{"compound": "La4AuAsSe2", "space_group": "P2/m", "method": "r2SCAN+rVV10", "elastic constant (C11) [GPa]": 103, "elastic constant (C12) [GPa]": 45.3, "elastic constant (C13) [GPa]": 57.3, "elastic constant (C22) [GPa]": 108, "elastic constant (C23) [GPa]": 57.0, "elastic constant (C33) [GPa]": 96.1}
{"compound": "SrMg2Ir", "space_group": "Cmcm", "method": "DFT (r2SCAN)", "elastic constant (C11) [GPa]": 93.3, "elastic constant (C12) [GPa]": 26.8, "elastic constant (C13) [GPa]": 41.7, "elastic constant (C22) [GPa]": 67.3, "elastic constant (C23) [GPa]": 23.5, "elastic constant (C33) [GPa]": 85.2}